Computed values

Q: What does DFT-PBEsol give for Nb5Co (space group Cmmm)?
A: The unit-cell volume is 194.3 Å³ and the number of formula units Z is 2.

Task: estimate the DFT-r2SCAN result for Ca2ScAu4Ga3 (space group P-4m2).
Answer: unit-cell volume (Z = 1) 210.1 Å³ and volume per atom 21.01 Å³

Task: estimate the GAM result for rhombohedral Mg3Zn4Se7 (magnesium zinc selenide) (space group No. 146).
Answer: unit-cell volume (hexagonal axes, Z = 3) 1092 Å³ and volume per atom 25.99 Å³

Q: What does DFT-r2SCAN give for tetragonal intermetallic MoCuAl2 (space group No. 123)?
A: The unit-cell volume (4 atoms) is 55.62 Å³ and the volume per atom is 13.91 Å³.

Q: What does PET-OMAD-S (machine-learned potential) give for trigonal Al3 N2 P1 (space group No. 156)?
A: The unit-cell volume (Z = 1) is 79.42 Å³ and the volume per atom is 13.24 Å³.

Q: What does DFT-PBEsol give for orthorhombic intermetallic MnMoPtNi (space group No. 47) (remark: doubtful)?
A: The unit-cell volume (4 atoms) is 51.59 Å³ and the volume per atom is 12.90 Å³.

Q: What does DFT-PBEsol give for cubic intermetallic MgLiSn (space group No. 216)?
A: The unit-cell volume is 255.9 Å³ and the number of atoms in the cell is 12.

Q: What does DFT-PBEsol give for orthorhombic MgLu2O4 (magnesium lutetium oxide) (space group No. 64)?
A: The unit-cell volume (28 atoms) is 329.5 Å³.

Q: What does DFT-r2SCAN give for tetragonal Ba3Lu2S6 (barium lutetium sulfide) (space group No. 139)?
A: The unit-cell volume is 645.8 Å³ and the number of atoms in the cell is 22.

Task: estimate the DFT-PBEsol result for rhombohedral BaYS2 (barium yttrium sulfide) (space group No. 166).
Answer: unit-cell volume (hexagonal axes) 298.2 Å³ and number of atoms in the cell 12

Task: estimate the r2SCANh result for cubic SrLaNi2O6 (strontium lanthanum nickel oxide) (space group No. 225).
Answer: unit-cell volume (40 atoms) 436.4 Å³

Task: estimate the DFT (LDA) result for rhombohedral As3 Hg6 P1 (space group No. 166).
Answer: unit-cell volume (hexagonal axes) 748.5 Å³, number of formula units Z 3 and volume per atom 24.95 Å³